compound; space group; functional; result
Ag3Ru3W2; Amm2; r²SCAN+SOC; cell volume V (16 atoms) 246.2 Å³
Cs2AgF5; P4/mmm; HSE06 hybrid DFT; "cell volume V (Z = 1) 186.9 Å³; volume per atom 23.36 Å³"
Mg2SbH; P4/nmm; DFT (PBEsol); "cell volume V 140.6 Å³; number of atoms in the cell 8"
Nb2PbBaO6; P4mm; DFT (PBEsol); "cell volume V 134.2 Å³; number of atoms in the cell 10"